Computed values

1. Al3In3PAs5 (space group P3m1): r2SCAN meta-GGA conventional cell volume (12 atoms) 301.5 Å³
2. bcc Co: PET-OMat-S (machine-learned potential) conventional cell volume (2 atoms) 22.02 Å³, volume per atom 11.01 Å³
3. Ga2AlInP4 (space group Pmm2): DFT-LDA conventional cell volume 168.9 Å³, number of formula units Z 1
4. Na3LaAl2P4 (space group P2/c): r2SCAN meta-GGA conventional cell volume 448.0 Å³, number of formula units Z 2
5. Cu2ZnGeTe4 (space group I-4): HSE06 hybrid DFT conventional cell volume 440.4 Å³, number of atoms in the cell 16, volume per atom 27.53 Å³
6. Ge2BiSb3Te8 (space group Cm): r2SCAN meta-GGA conventional cell volume 871.5 Å³, number of formula units Z 2
7. rock salt RbCl (space group Fm-3m): PET-OMAD-S (machine-learned potential) conventional cell volume (8 atoms) 280.1 Å³
8. BiLiSe2 (space group R-3m): r2SCAN+rVV10 conventional cell volume (hexagonal axes, 12 atoms) 286.2 Å³, volume per atom 23.85 Å³
9. ReSSe (space group P-3m1): PBE+D3(BJ) conventional cell volume (Z = 2) 107.5 Å³
10. Y2CP (space group P1): r2SCAN meta-GGA conventional cell volume (Z = 8) 606.7 Å³
11. Al10RhCuNi8 (space group I4/mmm): DFT (PBEsol) conventional cell volume (40 atoms) 480.2 Å³, volume per atom 12.00 Å³
12. Na2KAt3 (space group I4/mmm): r2SCAN+rVV10 conventional cell volume (12 atoms) 474.4 Å³
13. Mg3GeO4 (space group Cmmm): PBE+D3(BJ) conventional cell volume 170.3 Å³, number of atoms in the cell 16, volume per atom 10.64 Å³
14. IrMoSi (space group P-62m): r2SCAN meta-GGA conventional cell volume 127.9 Å³, number of atoms in the cell 9, volume per atom 14.21 Å³
15. Al2LuLaO6 (space group P4/mmm): SevenNet-l3i5 (machine-learned potential) conventional cell volume 105.2 Å³, number of formula units Z 1
16. ordered YP0.5Sb0.5 (space group P4/mmm): MACE-MPA-0 (machine-learned potential) conventional cell volume (4 atoms) 106.2 Å³
17. Rh5FeTi2 (space group Pbam): r2SCAN meta-GGA conventional cell volume 222.7 Å³, number of atoms in the cell 16, volume per atom 13.92 Å³
18. K2Cr2O7 (space group C2/c): r2SCAN meta-GGA conventional cell volume (44 atoms) 709.7 Å³
19. CuLa2KTeS3 (space group Cmcm): r2SCAN meta-GGA conventional cell volume (Z = 4) 920.0 Å³
20. LuPd2Ag (space group P4/mmm): r2SCAN meta-GGA conventional cell volume 68.96 Å³, number of atoms in the cell 4, volume per atom 17.24 Å³
21. ZrSi2N4 (space group Pm): GFN1-xTB (tight binding) conventional cell volume (Z = 2) 177.1 Å³
22. SnAl2CuSiAs5 (space group Cm): r2SCAN meta-GGA conventional cell volume 458.2 Å³, number of formula units Z 2
23. Ag2Sc2Sr3O5Se2 (space group I4/mmm): SevenNet-l3i5 (machine-learned potential) conventional cell volume (28 atoms) 490.0 Å³, volume per atom 17.50 Å³
24. GaZn3ScS6 (space group R3m): mBEEF conventional cell volume (hexagonal axes) 689.0 Å³, number of formula units Z 3, volume per atom 20.88 Å³
25. Ru2Pt2GeSi3 (space group Pm): DFT (PBEsol) conventional cell volume 115.5 Å³, number of formula units Z 1
26. Ca3B2N8 (space group Cmmm): DFT (PBE) conventional cell volume (Z = 2) 438.1 Å³, volume per atom 16.85 Å³
27. tetragonal RuTa: r2SCAN meta-GGA conventional cell volume (Z = 1) 31.47 Å³
28. InSnRbBr2Cl4 (space group C2): PET-MAD-S 1.6 (machine-learned potential) (remark: doubtful: it relaxed to a cell whose proportions differ from the given one's by over 8%) conventional cell volume (Z = 2) 624.4 Å³, volume per atom 34.69 Å³
29. SrBi2NiSe5 (space group Pnma): r2SCAN meta-GGA conventional cell volume (Z = 4) 946.4 Å³
30. Bi4As2O3 (space group P-3m1): SevenNet-l3i5+D3(BJ) (machine-learned potential) conventional cell volume (9 atoms) 182.4 Å³, volume per atom 20.27 Å³
31. V2AgGa (space group P4/mmm): r2SCAN meta-GGA conventional cell volume 57.61 Å³, number of atoms in the cell 4
32. NiCu (space group P-6m2): SevenNet-l3i5 (machine-learned potential) conventional cell volume (Z = 1) 22.48 Å³